Crystal; Space group; Functional; Remark; Theoretical E_onset − Eg [eV]; Absorption threshold for vertical transitions at α = 10 μm⁻¹ [eV]; Absorption coefficient at 589 nm from direct transitions [per μm]; η_max of an ideal 0.5 μm thick solar cell (direct transitions only) [%]
ZrNAt; Pmmn; r2SCAN+rVV10 shifted to the HSE06 gap; -; 0.51; 3.13; 1.0; 18.1
Al2Cu2Bi2S3Cl8; P6_3/m; r2SCAN+rVV10 shifted to the HSE06 gap; -; 0.34; 2.96; 0.00; 9.1
K2DyHoSe4; P2/m; r2SCAN+rVV10 shifted to the HSE06 gap; 4f levels left out; 0.80; 3.61; 0.00; 0.9
Rb4OTe; Cmcm; r2SCAN+rVV10 shifted to the HSE06 gap; -; 0.18; 3.37; 0.00; 13.1
TlCmS2; R-3m; r2SCAN+rVV10 shifted to the HSE06 gap; -; 0.75; 3.25; 0.00; 4.2
Ta2Ir2AlSb (tantalum iridium aluminum antimonide); I-42d; r2SCAN shifted to the HSE06 gap; -; 0.38; 2.29; 3.2; 22.1
K3(O2)2Cl; Immm; r2SCAN shifted to the HSE06 gap; -; 0.25; 2.45; 0.00; 11.2
RbPbCuF6 (rubidium lead copper fluoride); Imma; r2SCAN shifted to the HSE06 gap; -; 0.55; 3.51; 1.1; 20.1
PdMnTeO6; P-31c; r2SCAN+U shifted to the HSE06 gap; -; 0.03; 2.60; 0.00; 12.6
6H-B phase of NiBa3Sb2O9; -; r2SCAN+U shifted to the HSE06 gap; -; 0.70; 4.31; 0.00; 4.4
HgAg2SeCl2; Cmc2_1; r2SCAN+rVV10 shifted to the HSE06 gap; -; 0.43; 3.55; 0.00; 7.1
Cs4Au2BiAs (cesium gold bismuth arsenide); Amm2; r2SCAN+rVV10 shifted to the HSE06 gap; -; 0.22; 2.02; 15; 23.8